Calculated properties

Fe<sub>2</sub>VGa [#123]
functional: r2SCAN
Re ε<sub>r</sub> at 633 nm wavelength: 6.1
imaginary part of the relative permittivity at 633 nm: 34

Rb<sub>2</sub>LaHgF<sub>8</sub> [#2]
functional: r2SCAN
mean Bader atomic volume of rubidium: 24.8 Å^3
mean Bader atomic volume of lanthanum: 18.6 Å^3
mean Bader atomic volume of mercury: 16.7 Å^3
mean Bader atomic volume of fluorine: 15.4 Å^3

Bi<sub>3</sub>Cu<sub>2</sub>Sb<sub>3</sub>O<sub>14</sub> [#166]
functional: r2SCAN
remark: with spin-orbit coupling
formation energy with respect to competing phases: 61 meV per atom

NiIr<sub>4</sub> [#166]
functional: r²SCAN with spin–orbit coupling
spin magnetisation: 0.13 T

Cu2Se [P4212]
functional: HSE06
calculated bandgap energy: 0.00 eV
experiment: Cu2Se (phase not stated): band gap 1.2 eV (possibly direct)

Bi<sub>4</sub>Ir<sub>6</sub>O<sub>19</sub> [#197]
functional: r2SCAN
flat-surface solar absorptance: 70 %
visible light transmission (VLT) at 10 nm film thickness: 70 %
−ε<sub>1</sub>/ε<sub>2</sub> at 633 nm: 0.00
optical reflectance for 633 nm light: 17 %
average interband ε<sub>2</sub> from 800 to 2500 nm: 13.4
⟨σ<sub>abs</sub>⟩/V over the 700–1350 nm band for a small sphere in H₂O: 10.4 μm² per μm³

Y5S7 [C2/m]
functional: r2SCAN
shear modulus μ: 40.9 GPa
elastic modulus (E): 105 GPa
transverse contraction ratio: 0.29
D<sub>calc</sub>: 4.04 g/cc
bulk modulus (K): 81.6 GPa
universal anisotropy index A^U: 0.44
experiment: density 4.1 g/cm³

ZnFe<sub>2</sub>Se<sub>4</sub> [#12]
functional: PET-OMat-S (machine-learned potential)
remark: doubtful: it relaxed to a cell whose proportions differ from the given one's by over 8%
wavenumber of the lowest-lying optical phonon at the Brillouin zone centre (negative if imaginary): -32.95 cm^-1

CaBiF<sub>6</sub> [#148]
functional: r2SCAN
linear pressure coefficient of E<sub>g</sub>: 106 meV/GPa
calculated dE_g/d ln V: -0.27 eV
calculated hydrostatic deformation potential of the lowest direct gap (dE/d ln V): 0.00 eV
logarithmic derivative of the magnetic moment with respect to volume: -0.01
bulk modulus (K): 2.5 GPa

CuN4H12I4 [C2/m]
functional: r²SCAN+rVV10
ΔE<sub>hull</sub>: 53 meV per atom
atomisation energy per atom: 3.12 eV per atom
D<sub>calc</sub>: 3.39 g/cc
formation energy per atom including spin-orbit coupling: -0.393 eV per atom

YCu4Au [F-43m], (100) surface, ending in half a plane of Cu over Y
functional: r2SCAN
WF: 3.65 eV

ZrRuCo4 [F-43m], +2% biaxial strain in the (001) plane, other dimensions held
functional: BEEF-vdW
net spin moment: 1.10 μB per atom